Simulation summary

Q: What does rigid-ion Morse (force field) give for strontium titanium oxide (SrTiO₃) (space group P4mm) (remark: doubtful)?
A: The volume of the conventional unit cell is 60.36 Å³, the number of formula units Z is 1 and the volume per atom is 12.07 Å³.

Task: estimate the DFT-PBEsol result for MgCd2SSe2 (space group Immm).
Answer: volume of the conventional unit cell (Z = 2) 250.7 Å³

Q: What does PET-MAD-S 1.6+D3(BJ) (machine-learned potential) give for CCl3F3Sn (space group C2/m)?
A: The volume of the conventional unit cell is 743.0 Å³ and the number of formula units Z is 4.

Q: What does r2SCAN+rVV10 give for kesterite Cu₂BeSnSe₄?
A: The volume of the conventional unit cell is 340.2 Å³ and the number of atoms in the cell is 16.

Task: estimate the DFT (r2SCAN) result for BaNiRh₂ (space group R3̄m).
Answer: volume of the conventional unit cell (hexagonal axes, 12 atoms) 268.8 Å³

Q: What does DFT (r2SCAN) give for TaNb₃Ru₅Co (space group Cm)?
A: The volume of the conventional unit cell is 300.7 Å³ and the number of formula units Z is 2.

Task: estimate the DFT-PBEsol result for CuY₃N (space group Pm3̄m).
Answer: volume of the conventional unit cell (5 atoms) 102.9 Å³ and volume per atom 20.58 Å³

Q: What does vdW-DF2 give for magnesium telluride (MgTe) (space group F4̄3m)?
A: The volume of the conventional unit cell is 290.1 Å³ and the number of formula units Z is 4.